Computed values

At the rVV10 level, VZrTiTe<sub>6</sub> [Cm] shows a cell volume V of 517.8 Å³ and a number of atoms in the cell of 18.

According to r2SCAN meta-GGA, Zn<sub>3</sub>Cd<sub>5</sub>S<sub>4</sub>Se<sub>4</sub> [Cm] has a cell volume V of 792.9 Å³ and a number of formula units Z of 2.